DFT results

Formula & Space group & System & Functional & Result \\
\hline
AlCu$_4$S$_4$ & I$\bar{4}$2m & - & r²SCAN & Drude plasma energy ħΩ_p 2.92 eV; root mean square (RMS) electron velocity on the Fermi surface 3.75 ×10⁵ m/s; electrical resistivity times electron MFP 22.3 ×10⁻¹⁶ Ω m²; lowest free-carrier plasma energy 2.92 eV; Drude plasma energy (maximum over directions) 2.93 eV; product of bulk resistivity and mean free path (ρ$_{0λ}$) along the optimal axis 22.2 ×10⁻¹⁶ Ω m² \\
YbGa2 & P6/mmm & - & r²SCAN & ΔE$_f$ -0.63 eV atom⁻¹ \\
Ca$_2$Ga$_8$Y & Immm & (010)-oriented surface, top layer Ca2Ga8Y, then Ca2Ga8Y & r²SCAN & azimuthally averaged tensile surface stress -0.4 N/m \\
Mn$_4$RhS$_8$ & C2/m & calculated at 300 K & r²SCAN & phonon thermal conductivity in the a direction inside one 100 nm grain 3.5 W/m·K; phonon thermal conductivity in the b direction inside one 100 nm grain 4.4 W/m·K; κ$_L$ along c in a single 100 nm grain 3.5 W/m·K \\